With LDA, we obtain for Ti2Ir3Ru3 (No. 164) a theoretical Eg of 0.00 eV.